Calculated properties

a cubic ZnS(110)/CuGaS2(110) heterostructure was studied in r2SCAN+rVV10 with HSE06 band edges, where its valence offset (film less substrate) equals -0.91 eV.
Within r2SCAN+rVV10, NaBr(100) grown on Ba2PdF6(100) is found to have a work of separation of 0.790 J/m², a shortest distance across of 2.14 Å and an interface dipole of -0.616 eV.
Within PBEsol, ZrTiZnGa (I-4m2, tetragonal) is found to have an elastic constant C13 of 102.8 GPa, an elastic constant C33 of 163.8 GPa, an elastic constant C44 of 96.70 GPa, a Poisson's ratio (Hill average) of 0.315, a longitudinal speed of sound in a polycrystal of 5.219 km/s and a transverse speed of sound in a polycrystal of 2.710 km/s.
Zr3Ga2 (P4/mbm) was studied in r2SCAN, where its states at the Fermi level per eV per atom of its element (Zr 4d) equals 0.88, its states at the Fermi level per eV per atom of its element (Ga 4s) equals 0.006 and its states at the Fermi level per eV per atom of its element (Ga 4p) equals 0.20.
Within r2SCAN + SOC, VCrP2 (P-3m1, trigonal) is found to have an orbital moments (spins along [1 2 −3], V) of -0.017 μB and an orbital moments (spins along a, V) of -0.010 μB.
tin ditelluride (SnTe2) (R-3m, rhombohedral) was studied in r2SCAN+rVV10, where its exfoliation energy equals 18.9 meV/Å², its exfoliation energy equals 95 meV/atom, its layer work function equals 5.33 eV, its layer thickness between outermost nuclei equals 3.50 Å and its layer strain when freed equals -2.0 %.
Within r2SCAN+rVV10, ordered InBr0.6Cl0.4 (C2/m, monoclinic) is found to have a mean Bader charge (In) of 0.74 e, a mean Bader charge (Br) of -0.71 e and a mean Bader charge (Cl) of -0.78 e.
In4Se3S (R3m) (-0.5% uniaxial strain along [11-20]) was studied in r2SCAN+D3(BJ), where its lowest optical phonon at the zone centre (negative if imaginary) equals 18.10 cm⁻¹.
P-type conduction in half-Heusler titanium nickel stannide was studied in r2SCAN + SOC (remark: The undoped crystal's own electrons and holes change the coefficient by 10 μV/K or more up to 10¹⁹ per cm³ at 600 K and up to 10²⁰ at 900 K, and the second set's often at heavier doping and lower temperature too. Those values, of which some even have their sign reversed, hang on the gap, and on giving electrons and holes the same relaxation time. HSE06 gives these bands a gap of 0.60 eV), where its Seebeck coefficient at 300 K (doping 1e+18 per cm³) equals 674 μV/K, its Seebeck coefficient at 300 K (doping 1e+19 per cm³) equals 475 μV/K, its Seebeck coefficient at 300 K (doping 1e+20 per cm³) equals 279 μV/K and its Seebeck coefficient at 300 K (doping 1e+21 per cm³) equals 101 μV/K.
Within r2SCAN, Ga substituting for Sn in a sheet of ZrSnSe4 (25% Ga) (remark: doubtful: the result may have an error that comes from the set-up or the analysis) is found to have a mean distance from the doped site to its 6 nearest neighbours of 2.711 Å.
KAg2NpBr8 (P-1, triclinic) was studied in HSE06, where its computed band gap equals 0.49 eV.
C7H15NO3 (P21, monoclinic) was studied in r2SCAN+rVV10, where its bulk over shear modulus equals 2.65, its longitudinal sound speed equals 4.21 km/s, its transverse sound speed equals 2.11 km/s, its mean sound speed equals 2.37 km/s, its Debye temperature equals 359 K and its minimum lattice thermal conductivity equals 1.2 W/(m K).
fcc elemental iron (Fm-3m, cubic) (uniaxial [110] strain of -1%) was studied in PBEsol, where its density of states within about 0.2 eV of the Fermi level equals 1.605 states/eV per atom, its mean Fermi velocity equals 3.788 10⁵ m/s, its spin polarisation near the Fermi level equals -7.86 %, its largest spin moment on one atom equals 0.374 μB, its energy relative to the unstrained cell equals 1.723 meV/atom and its uniaxial stress, positive in tension equals -5.312 GPa. Experimentally, unstrained Fe (γ (fcc), Fm-3m) has an ordered moment of 0.7 μB (for Fe, approximate, metastable γ-Fe at low temperature).
Nb10Ge7 (P-31m) was studied in r2SCAN, where its volume equals 16.7 Å³ per atom.
Within r2SCAN+rVV10, Rb2Tl2Se3 (C2/m, monoclinic) is found to have a mean Bader charge (Rb) of 0.81 e, a mean Bader charge (Tl) of 0.54 e and a mean Bader charge (Se) of -0.90 e.
LiMgTeI (R3m, rhombohedral) was studied in LDA, where its formation energy equals -1.21 eV per atom.
Sr2Y2LiAgSe6 (Amm2, orthorhombic) was studied in HSE06 (remark: without LO-TO splitting), where its highest zone-center phonon equals 403 cm⁻¹.
lutetium orthotantalate (LuTaO4) (I41/a, tetragonal) was studied in r2SCAN, where its nearest neighbours (Ta–O) equals 1.88 Å and its nearest neighbours (Lu–O) equals 2.29 Å.
Within r2SCAN, the (031) V2IrB2 surface (Pnnm, orthorhombic) is found to have a surface energy of 3.00 J/m².
Within r2SCAN + SOC, AgScCr2O8·2H2O (P-1, triclinic) (remark: The undoped crystal's own electrons and holes change the coefficient by 10 μV/K or more up to 10¹⁸ per cm³ at 900 K, and the second set's often at heavier doping and lower temperature too. Those values hang on the gap, and on giving electrons and holes the same relaxation time. r2SCAN usually makes a gap too narrow. HSE06 gives these bands a gap of 2.81 eV; The holes are so heavy that they may hop rather than move in bands, which the calculation assumes) is found to have a undoped conductivity over relaxation time (900 K) of 0.00025 ×10¹⁸ per Ω m s.
Within r2SCAN+rVV10, C8H16Br2S2Se (C2/c, monoclinic) is found to have a band centre from the valence band top (filled shells, Br 4p) of -1.66 eV.
SrRhBi2 (P4/nmm, tetragonal) was studied in r2SCAN+rVV10, where its states at the Fermi level equals 0.46 per eV per atom.
Within r2SCAN+rVV10, Cd2SnAs4 (Pnma, orthorhombic) is found to have an electrons per atom (filled shells, Cd 4d) of 10, a band centre from the valence band top (filled shells, Cd 4d) of -8.94 eV, an electrons per atom (filled shells, Sn 5s) of 1.3, a band centre from the valence band top (filled shells, Sn 5s) of -8.07 eV, an electrons per atom (filled shells, Sn 5p) of 2.3 and an electrons per atom (filled shells, As 4s) of 1.7.
the (10-12) YbCuSi surface (P63/mmc, hexagonal) (CuSi-terminated, with 2 Yb beneath) was studied in r2SCAN, where its work function equals 2.97 eV.